{"formula": "Ca3NbAu4", "sg": "P4/mmm", "xc": "PBEsol", "density of states within about 0.2 eV of the Fermi energy [states/eV per atom]": 0.820, "shear modulus (VRH average) [GPa]": 19.74, "polycrystalline Young's modulus (Hill) [GPa]": 54.43, "elastic tensor component C11 [GPa]": 82.54, "elastic tensor component C12 [GPa]": 73.55, "elastic tensor component C13 [GPa]": 63.20}
{"formula": "titanium zirconium germanide (TiZrGe)", "sg": "No. 129", "case": "using the TiVGe cell parameters", "xc": "LDA", "remark": "doubtful: the average over energy may be far from the value at the Fermi level itself, and can even change the other way", "density of states within about 0.2 eV of the Fermi energy [states/eV per atom]": 0.568}